{"compound": "Cs3K2AgSb2", "space_group": "R-3m", "system": "-1.2% equibiaxial strain in (10-10)", "method": "HSE06 hybrid DFT", "strain perpendicular to the (10-10) plane [%]": 0.680}